Computed values

1. B₄NPAs₂ in P-4m2, tetragonal: PBEsol (remark: without LO-TO splitting) highest optical phonon frequency at Γ 829 cm^-1
2. NbV6W in Amm2: r²SCAN V–V nearest-neighbor distance 2.58 Å, first-neighbor distance r(V–W) 2.61 Å, first-neighbor distance r(Nb–V) 2.63 Å
3. Sn7GeO16 in Immm: r²SCAN band gap pressure coefficient 52.3 meV/GPa, calculated derivative of the band gap with respect to ln V -10.7 eV, K 206 GPa
4. Li₃Ca₂TaO₆ in C2/m, monoclinic: r²SCAN E_hull 40 meV/atom, cohesive energy (E_coh) 5.67 eV per atom, theoretical density 4.57 g/cm³, heat of formation with spin-orbit effects included -2.839 eV per atom
5. MoSe₂/antimonene van der Waals heterostructure: HSE06 with r2SCAN's spin-orbit shift calculated Eg(antimonene) 1.466 eV, calculated Eg(MoSe₂) 1.795 eV
6. KCuPO4 in P21: r²SCAN bulk elastic modulus 54 GPa
7. InAl5P4Sb2 in P3m1: HSE06 (remark: doubtful: it includes the strain energy of another functional's geometry) formation energy per atom -0.43 eV per atom
8. h-boron nitride in P6₃/mmc, hexagonal, Mg_{B}–V_{B} pair: HSE06 (remark: Mg_B–v_B(-2) may not be converged; Mg_B–v_B(-3) may not be converged; Mg_B–v_B can rearrange into a lower defect) (-2/-3) level relative to the valence band maximum 4.90 eV, (-2/-3) level's depth below the conduction band minimum 0.65 eV
9. non-crystalline 89.7SiO₂–7.2GeO₂–3.1Al₂O₃ (mol%): r2SCAN+rVV10 (remark: a learned potential made the glass) density (d) 2.296 g/cm³, Young's modulus of elasticity 67.204 GPa, cation coordination number (mean) 4.000, average bond length d_avg 1.635 Å, formation energy -2.887 eV per atom
10. BiCm₃O₇ in Cmcm, orthorhombic: r²SCAN calculated band gap with SOC 0.39 eV
11. Zr3S5Se in R3: r2SCANh calculated bandgap 1.63 eV
12. CsPuIrO6 in C2/m: r²SCAN net magnetization 0.09 μB per atom
13. C₈H₁₄K₂O₁₂ in P2₁/c, monoclinic: r2SCAN+rVV10 stiffness coefficient c44 13.8 GPa, stiffness coefficient c55 9.5 GPa, stiffness coefficient c66 15.1 GPa, stiffness coefficient c15 5.3 GPa, stiffness coefficient c25 0.4 GPa, stiffness coefficient c35 -1.0 GPa
14. Hg₃TiO₂F₆ in R-3m, rhombohedral: r2SCAN+rVV10 average volume per atom 14.2 Å³ per atom
15. Rb₃BAs₂ in C2/c, monoclinic, at 300 K: r2SCAN+rVV10 cutoff frequency for 50% of the phonon heat transport 27 cm^-1, cutoff frequency for 90% of the phonon heat transport 70 cm^-1
16. K₂VSe₃ in P-1, triclinic: r2SCAN+rVV10 formation energy per atom -1.22 eV per atom
17. F-43m AlAs(111)A on R-3c Al2O3(0001): r2SCAN+rVV10 with HSE06 band edges VBM of AlAs relative to Al₂O₃ 3.10 eV, CBM of AlAs relative to Al₂O₃ -3.12 eV
18. V₂PdAuS₄ in P-31m, trigonal: MGGAC density of electronic states g(E) within roughly 0.4 eV on either side of the Fermi level 0.464 states/eV per atom
19. Hg2Zn3STe4 in R3m: HISS calculated direct band gap 0.822 eV, hole effective mass mh* harmonically averaged over directions 0.201 m_0
20. CV₂ in P-3m1, trigonal, +3.6% shear strain between [0001] and [1-100]: MACE-MPA-0 (machine-learned potential) (remark: without LO-TO splitting) highest optical phonon frequency at Γ 561 cm^-1
21. BaSiP₂ in I-42d, tetragonal: HSE06 calculated bandgap 1.41 eV
22. CuH₂C₁₀O₄F₁₂ in P-1, triclinic: r2SCAN+rVV10 E_hull 209 meV/atom, cohesive energy (E_coh) 4.92 eV per atom, theoretical density 2.45 g/cm³
23. Sc2TiN2 in Immm: r²SCAN bulk elastic modulus 166 GPa
24. In₃AlAs₄ in Pmm2, orthorhombic: PBEsol (remark: doubtful: the gap is so narrow that the bands may be crossed or inverted) calculated bandgap 0.10 eV
25. LaMoO₃ in Pnma, orthorhombic: r2SCAN+U largest site-resolved magnetic moment 1.67 Bohr magnetons, saturation magnetization 0.00 T, energy gain of the FM state over the most stable alternative spin configuration -89.4 meV per magnetic atom
26. Sc₄Li₃Zn in P4/mmm, tetragonal: optB88-vdW calculated bandgap 0.00 eV
27. CrNiSn in F-43m, cubic: PBEsol (remark: not the ground state) net magnetization 0.71 μB per atom
28. ZrTiGe₂Si₂ in C2, monoclinic: PET-OMAD-S (machine-learned potential) minimum optical phonon frequency ω_min at the Γ point (imaginary modes negative) 119.3 cm^-1
29. Ti₅Co₆Zn in Immm, orthorhombic: r2SCAN + spin-orbit coupling net spin magnetization 0.30 T
30. YGaH6 in R-3m, +2% biaxial strain in the (0001) plane: PBEsol minimum optical phonon frequency ω_min at the Γ point (imaginary modes negative) 113.3 cm^-1
31. BaNiAs in P2₁3, cubic: r²SCAN Ba-site Vzz -5.41 ×10²¹ V/m², asymmetry parameter of the electric field gradient at Ba 0.00, Ba quadrupolar coupling constant CQ (absolute value) 30.9 MHz, highest zero-field quadrupole resonance frequency of the Ba nuclei 15.4 MHz, Ni-site Vzz 2.08 ×10²¹ V/m², asymmetry parameter of the electric field gradient at Ni 0.00
32. RbGeO6I in P312: WC average volume per atom 16.3 Å³ per atom